Computed values

Formula; Symmetry; Case; Method; Electronic specific-heat coefficient γ [mJ/(mol K²)]
Ir1 Ni3; Imm2, orthorhombic; -; PBEsol+DMFT; 35.992
Al1 Ga1 In2 Ni12; I4/mmm, tetragonal; -; PBEsol+DMFT; 92.56
Cu1 Ni7; Fm3̄m, cubic; -; PBEsol+DMFT; 139.92
Sc2CoAs; Amm2; +2.4% biaxial strain in the (010) plane; PBEsol+DMFT; 4.964
Co1 Ni4 Pd1; Cmmm, orthorhombic; ε_biax = +2.25% in the (001) plane; PBEsol+DMFT; 159.24
B3 Cr2; Cmcm, orthorhombic; -; PBEsol+DMFT; 10.515
Ni5Cu6; C2/m; -; PBEsol+DMFT; 38.64
Hf1 Te4 Ti1; Imma, orthorhombic; -; PBEsol+DMFT; 2.154